Calculated properties

When AgGaSe2 (space group P42/m) is calculated with r²SCAN+D3(BJ)+SOC, the unit cell volume (Z = 2) is 232.3 Å³ and the volume per atom is 29.04 Å³. We ran DFT-PBEsol on Gd₉ZnGa₂ (space group Cmmm) and found that its unit cell volume is 641.8 Å³ and its number of formula units Z is 2. We ran MACE-MPA-0 (machine-learned potential) on Zr2Sn (space group P63/mmc) and found that its unit cell volume (Z = 2) is 133.3 Å³. When Cd5Ga3 (space group Pmmm) is calculated with DFT-PBEsol, the cell volume V is 160.9 Å³, the number of formula units Z is 1 and the volume per atom is 20.12 Å³. We ran hybrid DFT (HSE06) on scheelite LuNbO₄ (space group I4₁/a) and found that its conventional cell volume (24 atoms) is 286.4 Å³ and its volume per atom is 11.93 Å³. When Ge₂ScSbTe₅ (space group Cm) is calculated with DFT-PBEsol, the volume of the unit cell is 522.9 Å³ and the number of atoms in the cell is 18. When Cu₁₅Mg₈NiO₃₂ (space group C2/m) is calculated with r²SCAN+U, the volume of the unit cell (112 atoms) is 1234 Å³. We ran DFT (LDA) on GeSeTe (space group P2₁/m) and found that its unit-cell volume is 148.5 Å³, its number of atoms in the cell is 6 and its volume per atom is 24.74 Å³. When Rh₂CrIn (space group Fm-3m) is calculated with DFT (r2SCAN), the unit cell volume is 243.2 Å³ and the number of formula units Z is 4. When PdCu₂In₂ (space group R-3m) is calculated with DFT-PBEsol, the unit cell volume (hexagonal axes, Z = 3) is 238.2 Å³ and the volume per atom is 15.88 Å³. We ran PET-MAD-S 1.6 (machine-learned potential) on Ca2N2Cl (space group C2/c) and found that its cell volume is 341.1 Å³, its number of formula units Z is 4 and its volume per atom is 17.05 Å³. When Rb₂MnS₂ (space group Ibam) is calculated with PET-OMat-S (machine-learned potential), the unit cell volume (Z = 4) is 608.9 Å³.